| compound | symmetry | functional | incompressibility [GPa] |
|---|---|---|---|
| Cs3Fe2F9 | P63/mmc | r²SCAN+U | 25 |